First-principles data

Task: estimate the r²SCAN result for Ga3AlN4 (Pm) (remark: signs depend on the cell's orientation).
Answer: second-order non-linear optical coefficient d11 1.76 pm/V, second-order non-linear optical coefficient d13 -1.44 pm/V, second-order non-linear optical coefficient d12 -1.37 pm/V, second-order non-linear optical coefficient d33 -0.80 pm/V, second-order non-linear optical coefficient d32 0.79 pm/V and second-order non-linear optical coefficient d31 -0.08 pm/V

Q: What does r²SCAN give for Cu3NbTe2S2 (Cmm2) (remark: signs depend on the cell's orientation)?
A: The second-order non-linear optical coefficient d31 is 28.6 pm/V, the second-order non-linear optical coefficient d33 is -24.1 pm/V and the second-order non-linear optical coefficient d32 is -6.93 pm/V.

Task: estimate the r²SCAN result for RbGe3TaO9 (P-6c2) (remark: signs depend on the cell's orientation).
Answer: second-order non-linear optical coefficient d22 -0.14 pm/V

Task: estimate the r²SCAN result for MgTiSiO5 (Cc) (remark: signs depend on the cell's orientation).
Answer: second-order non-linear optical coefficient d33 9.94 pm/V, second-order non-linear optical coefficient d13 -3.94 pm/V, second-order non-linear optical coefficient d31 3.33 pm/V, second-order non-linear optical coefficient d12 0.95 pm/V, second-order non-linear optical coefficient d32 0.84 pm/V and second-order non-linear optical coefficient d11 -0.59 pm/V

Task: estimate the r²SCAN result for ordered MgTe0.5S0.5 (P3m1) (remark: signs depend on the cell's orientation).
Answer: second-order non-linear optical coefficient d31 1.69 pm/V, second-order non-linear optical coefficient d33 -1.63 pm/V and second-order non-linear optical coefficient d22 -0.79 pm/V

Q: What does r²SCAN give for Mg4Te3S (Pmn21) (remark: signs depend on the cell's orientation)?
A: The second-order non-linear optical coefficient d33 is -4.15 pm/V, the second-order non-linear optical coefficient d32 is 3.04 pm/V and the second-order non-linear optical coefficient d31 is 2.92 pm/V.

Task: estimate the r²SCAN result for Ba2MgBiSb (Cmc21) (remark: signs depend on the cell's orientation).
Answer: second-order non-linear optical coefficient d32 -16.3 pm/V, second-order non-linear optical coefficient d33 -9.02 pm/V and second-order non-linear optical coefficient d31 -0.70 pm/V

Q: What does r²SCAN give for NaLi3(NH2)4 (I-4) (remark: signs depend on the cell's orientation)?
A: The second-order non-linear optical coefficient d14 is 0.17 pm/V and the second-order non-linear optical coefficient d31 is 0.10 pm/V.

Q: What does r²SCAN give for hexagonal gallium(III) phosphide (remark: signs depend on the cell's orientation)?
A: The second-order non-linear optical coefficient d33 is 56.1 pm/V and the second-order non-linear optical coefficient d31 is -14.7 pm/V.